Calculations on rocksalt LiCl (space group Fm-3m) with HSEsol yield a T_Debye of 439 K. When it is measured, the Debye temperature is 422 K (calorimetric, limit T to 0 K). With r2SCAN0, we obtain for galena (PbS) (space group Fm-3m) a T_Debye of 237 K. Measurements on it find a Debye temperature of 227 K (200 K, calorimetric). Calculations on AlB2-type MnB2 (space group P6/mmm) with r2SCAN0 yield a T_Debye of 876 K. As measured, it has a Debye temperature of 630 K (calorimetric, low temperature, acoustic modes only convention, low-temperature heat capacity).